Calculations on CdSiO3 (Pm-3m) with DFT (PBEsol) yield a volume of the unit cell of 45.90 Å³, a number of atoms in the cell of 5 and a volume per atom of 9.180 Å³.
With PET-MAD-S 1.6 (machine-learned potential), we obtain for Pt2Si3 (P6_3/mmc) a volume of the unit cell (10 atoms) of 159.4 Å³.
With hybrid DFT (HSE06), we obtain for Si2Te3 (P6_122) a unit cell volume of 1151 Å³ and a number of atoms in the cell of 30.
Calculations on EuAgP (P6_3/mmc) with DFT (r2SCAN) yield a unit cell volume (Z = 2) of 132.7 Å³ and a volume per atom of 22.12 Å³.
With r2SCAN+rVV10, we obtain for L21 Ru2TiSi a conventional cell volume (Z = 4) of 210.4 Å³.
Calculations on MgSnSbBi (R3m) with DFT (PBEsol) yield a unit-cell volume (hexagonal axes, 12 atoms) of 426.6 Å³ and a volume per atom of 35.55 Å³.
Calculations on TiO2 (Pnma) with DFT (r2SCAN) yield a unit cell volume of 197.4 Å³, a number of formula units Z of 4 and a volume per atom of 16.45 Å³.
With rev-vdW-DF2, we obtain for GeBiSbSe4 (R3m) a volume of the conventional unit cell (hexagonal axes) of 558.0 Å³ and a number of atoms in the cell of 21.
With DFT (r2SCAN), we obtain for Hg2ZnSTe2 (P3m1) a volume of the unit cell of 179.3 Å³ and a number of formula units Z of 1.
Calculations on Ta3W3Ti2 (Immm) with DFT (r2SCAN) yield a unit cell volume (16 atoms) of 269.6 Å³.
Calculations on SnSi2CGe2 (Imm2) with DFT (PBE) yield a volume of the conventional unit cell (Z = 2) of 238.7 Å³.
With PET-OMAD-S (machine-learned potential), we obtain for rhombohedral Bi (R-3m) a unit-cell volume (hexagonal axes, 6 atoms) of 206.5 Å³.
Calculations on Zr6Co2N (P2_1/c) with DFT (r2SCAN) yield a cell volume (Z = 2) of 325.1 Å³ and a volume per atom of 18.06 Å³.
With MACE-MPA-0 (machine-learned potential), we obtain for L10 FePd a unit cell volume of 28.05 Å³ and a number of formula units Z of 1.
With DFT (r2SCAN), we obtain for EuCa6 (R-3) a unit-cell volume (hexagonal axes) of 908.6 Å³ and a number of formula units Z of 3.
Calculations on Ga2AlNAs2 (I-4m2) with DFT (PBEsol) yield a unit cell volume of 220.9 Å³, a number of atoms in the cell of 12 and a volume per atom of 18.41 Å³.
Calculations on WHfMoO6 (P312) with DFT (r2SCAN) yield a conventional cell volume (9 atoms) of 102.9 Å³.
With PET-OMat-S+D3(BJ) (machine-learned potential), we obtain for Al3B3As4P2 (Amm2) a conventional cell volume of 477.7 Å³ and a number of formula units Z of 2.
Calculations on In2GaTe3 (I4/mmm) with PET-OMAD-S (machine-learned potential) yield a unit cell volume of 331.1 Å³ and a number of formula units Z of 2.
Calculations on Ta8Ru3Cd (P4/mmm) with r2SCAN+SOC yield a cell volume V of 204.8 Å³ and a number of atoms in the cell of 12.
Calculations on WMoPt4 (P4/mmm) with OFR2 yield a volume of the unit cell (6 atoms) of 90.65 Å³.
With hybrid DFT (HSE06), we obtain for Sc2OSeF2 (R-3m) a unit-cell volume (hexagonal axes, 36 atoms) of 474.7 Å³.
With Stillinger-Weber (force field), we obtain for Cd3Hg3Se2Te2S2 (Cm) a conventional cell volume of 687.6 Å³ and a number of formula units Z of 2.
With DFT (r2SCAN), we obtain for Zn2C (P4_2/mnm) a cell volume V (6 atoms) of 74.85 Å³.
Calculations on Ag2TeS3 (Cc) with DFT (r2SCAN) yield a cell volume V of 566.4 Å³ and a number of formula units Z of 4.
With r2SCAN+rVV10, we obtain for Zn3Sb2(NH3)12S8·2NH3 (P-1) a unit cell volume of 749.3 Å³ and a number of formula units Z of 1.
Calculations on Mg2AsI (R3m) with DFT (PBEsol) yield a volume of the conventional unit cell (hexagonal axes, 12 atoms) of 374.6 Å³.
Calculations on BaLaH5 (C2/c) with DFT (PBEsol) yield a volume of the unit cell of 431.1 Å³ and a number of atoms in the cell of 28.
With r2SCAN+rVV10, we obtain for CaIr2O4 (R-3m) a volume of the conventional unit cell (hexagonal axes) of 234.4 Å³, a number of formula units Z of 3 and a volume per atom of 11.16 Å³.
Calculations on L12 TiPd3 with DFT (r2SCAN) yield a volume of the conventional unit cell of 59.00 Å³ and a number of formula units Z of 1.
With PET-OMAD-S (machine-learned potential), we obtain for AgS2 (Pa-3) a unit cell volume of 227.1 Å³ and a number of atoms in the cell of 12.
With DFT (r2SCAN), we obtain for Sr8LaHf3V6O27 (P-31m) a unit cell volume of 549.0 Å³, a number of formula units Z of 1 and a volume per atom of 12.20 Å³.